DFT results

Sr3Mn2Cu2P4 (P-3m1) by r²SCAN + spin-orbit coupling → magnetocrystalline anisotropy energy per unit volume -0.20 MJ/m³, E_MAE -0.14 meV per magnetic atom
In5P4Sb (Imm2), (010) surface plane, 10.6 Å film by HSE06 → surface energy 0.62 J/m^2
P63/mmc Ru(0001) on P42/mnm ZnF2(101) by r²SCAN+rVV10 → closest atomic contact across the interface 2.15 angstrom, interfacial dipole energy -0.678 eV
TiRh2 (Pnma) by r2SCAN → main component Vzz of the EFG tensor at Ti 1.33 ×10²¹ V/m², titanium electric field gradient (EFG) asymmetry parameter 0.08, unsigned quadrupole coupling constant (QCC) of Ti 7.95 MHz, frequency of the uppermost Ti NQR line 1.70 MHz
Ce3CdAlS7 (P63), at 600 K by r2SCAN → Λ_median of heat-carrying phonons 16 nm, median group speed of heat-conducting phonon modes 2.3 km/s, median τ of heat-carrying phonons 5.9 ps
C16H12CdN2O8 (P2/c) by r²SCAN+rVV10 → in-plane electron mass 16 m_e, conduction-band density-of-states effective mass 8.8 m_e, electron effective density of states (Nc) at 300 K 6.6e+20 cm⁻³, CB1–CB2 separation 0.00 eV, hole effective mass 19 m_e, effective hole mass in the layer plane 14 m_e
GeSe2 (I-42d), neutral Se-site vacancy, 30-atom cell by evGW0@PBEsol → computed maximum bandgap in the neighbourhood of the Fermi energy 2.237 eV, computed highest occupied to lowest unoccupied eigenvalue gap 2.237 eV; vs observed: undoped GeSe2 (amorphous): optical gap 2.24 eV (298 K, approximate)
ZnGa2O4(100) on CdSnAs2(100) by r²SCAN+rVV10 → closest atomic contact across the interface 2.17 angstrom